Computed values

Within DFT-PBEsol, Ti5VC3N3 [P3m1] is found to have a min. optical phonon freq. at Γ (imag. as negative) of 130.2 cm-1.

Within DFT-r2SCAN, InAsS4 [I-4] is found to have a min. optical phonon freq. at Γ (imag. as negative) of 75.84 cm-1, an average high-frequency dielectric constant of 5.236, a static refractive index n(0) averaged over directions of 2.288 and an extraordinary minus ordinary refractive index of 0.059.

Within PET-MAD-S 1.6 (machine-learned potential), AgZn2InO4 [I-42m] (-3% strain along the [110] axis, no transverse cell relaxation) is found to have a min. optical phonon freq. at Γ (imag. as negative) of 43.78 cm-1.

Within MACE-MPA-0 (machine-learned potential), TiAu3In2 [P4/mmm] is found to have a min. optical phonon freq. at Γ (imag. as negative) of 28.10 cm-1.